DFT results

With GGA-PBEsol, we obtain for PtAg3 in Pm-3m (at 8 GPa) (remark: doubtful: the k-mesh, or the interpolation on it, may be too coarse) a density of states within about 0.2 eV of the Fermi level of 0.304 states/eV per atom and a mean Fermi velocity of 8.049 10⁵ m/s.